Calculated properties

r2SCAN meta-GGA gives Er4Al2O9 (P21/c) (remark: 4f moments left out) a total magnetic moment of 0.00 μB per formula unit. DFT (PBEsol) gives Co3Cu (P-6m2) (remark: another spin order may be lower) a total spin moment of 4.61 μB/formula unit. r2SCAN meta-GGA gives CsCrCl3 (P63/mmc) (remark: other calculations of this phase find no net moment) a magnetic moment of 4.0 μB/formula unit. r2SCAN meta-GGA gives NbSc<sub>4</sub>C<sub>4</sub> (#12) (remark: the magnetic order is undecided) a total magnetic moment of 0.96 μB per formula unit. r2SCAN+rVV10 gives NpLi<sub>2</sub>Cs<sub>2</sub>Te<sub>4</sub> (#12) a total spin moment of 0.00 μB/formula unit. r2SCAN meta-GGA predicts that BaPd2As2 (P4/nmm) has a total magnetic moment per formula unit of 0.00 μB. r2SCAN meta-GGA gives WInYBaO<sub>6</sub> (#160) a total magnetic moment per formula unit of 0.00 μB. r2SCAN+U predicts that CaGeVO<sub>5</sub> (#15) has a magnetic moment per formula unit of 0.00 μB. r2SCAN+rVV10 predicts that GaMgBa<sub>2</sub> (#160) has a net magnetic moment of 0.00 μB/formula unit. DFT (PBEsol) gives Al<sub>2</sub>TiLaO<sub>6</sub> (#123) (remark: another spin order may be lower) a net moment per formula unit of 1.0 μB. r2SCAN meta-GGA gives IrTeSe (#62) a magnetic moment per formula unit of 0.00 μB. r2SCAN meta-GGA predicts that FeMn<sub>2</sub>N<sub>3</sub> (#139) has a magnetic moment of 0.00 μB per formula unit.